Computed values

Calculations on fluorite-type SiO2 in Fm-3m with revPBE yield an energy relative to the rutile structure of 1029 meV/atom.
With LDA (VWN), we obtain for cassiterite (SnO2) (starting from orthorhombic Pnnm) (remark: doubtful: it includes the strain energy of another functional's geometry) an energy relative to the rutile structure of 0.02 meV/atom.